GGA-PBEsol predicts that CdInSc2 [Fm-3m] has a unit cell volume of 339.9 Å³, a number of atoms in the cell of 16 and a volume per atom of 21.25 Å³.
PET-OMat-S (machine-learned potential) gives Mn3Ni [Pm-3m] a unit cell volume (4 atoms) of 45.16 Å³ and a volume per atom of 11.29 Å³.
GGA-PBE predicts that Ba2Y4Rh11 [P-3m1] has a cell volume V (17 atoms) of 345.1 Å³.
GGA-PBEsol gives AlCdSSb [R3m] a unit cell volume (hexagonal axes) of 321.8 Å³ and a number of formula units Z of 3.
SOGGA gives Br4CsLi2Tl [I-42m] a unit-cell volume (16 atoms) of 512.3 Å³ and a volume per atom of 32.02 Å³.
LDA gives Ta3VS10 [Pm] a unit-cell volume (Z = 1) of 315.7 Å³.
PBE+U predicts that Ba3O5Ti [I4/mcm] has a volume of the unit cell (36 atoms) of 659.2 Å³.
r²SCAN+rVV10 gives L12 Ni3Co [Pm-3m] (remark: doubtful: the cells may be in different spin or electronic states, so their differences needn't come from the stated change) a volume of the unit cell of 41.99 Å³ and a number of formula units Z of 1.
r²SCAN+rVV10 gives Cs3I6Rh [C2/m] a conventional cell volume of 912.8 Å³ and a number of atoms in the cell of 20.
SevenNet-0 (machine-learned potential) gives Pt6Se [R-3m] a volume of the unit cell (hexagonal axes, Z = 3) of 346.7 Å³.
GGA-PBE predicts that Co4NaS4 [I4/m] has a unit cell volume (Z = 2) of 280.8 Å³.
r²SCAN predicts that AgGa3Sr3 [C2/m] has a unit-cell volume of 800.8 Å³ and a number of formula units Z of 4.